Simulation summary

At the self-consistent phonons (a learned potential corrected by r2SCAN, on DFT's structure as the potential relaxed it when warm) level, cubic Y3MgN (space group #221) (temperature: 300) shows a lowest static mode wavenumber in the superlattice at 300 K from SCPH using an r2SCAN-corrected machine-learned force field of 16 cm-1, a lowest static phonon frequency among unit-cell-doubling modes at 300 K from SCPH using an r²SCAN-corrected interatomic potential of 16 cm-1, a static frequency of the lowest Γ-point optical phonon at 300 K from SCPH with an r2SCAN-corrected potential of 119 cm-1, an anharmonicity measure σ including zero-point motion at 300 K from SCPH with an r2SCAN-corrected potential of 0.20, a volume at 300 K from SCPH with an r2SCAN-corrected machine-learned potential of 23.46 Å3/atom and a SCPH lattice vibrational free energy at 300 K (r2SCAN-corrected machine-learned force field) of -14.3 meV per atom.